First-principles data

La<sub>3</sub>NpO<sub>4</sub>Cl<sub>4</sub> (space group P4mm, tetragonal) by r²SCAN → conduction-band effective mass 3.00 m_e
Sr2Zn3 (space group P-3m1) by HSE06 → theoretical energy gap 0.00 eV
Tl<sub>2</sub>Nb<sub>6</sub>VCl<sub>18</sub> (space group R-3, rhombohedral) by r²SCAN+U → magnetic moment 0.11 Bohr magnetons per atom
rutile NiF2 (space group P42/mnm) by r²SCAN+U → electric field gradient V<sub>zz</sub> at Ni -0.96 ×10²¹ V/m², Ni-site field-gradient asymmetry parameter 0.01, Ni NQCC (absolute value) 3.74 MHz, Ni NQR frequency ν<sub>NQR</sub> (highest line) 1.87 MHz, electric field gradient V<sub>zz</sub> at F -9.46 ×10²¹ V/m², F-site field-gradient asymmetry parameter 0.42